Simulation summary

formula  symmetry  theory  conventional cell volume (20 atoms) [Å³]  volume per atom [Å³]
Nb2SrPbO6  I-42m  MACE-MPA-0 (machine-learned potential)  274.3  13.72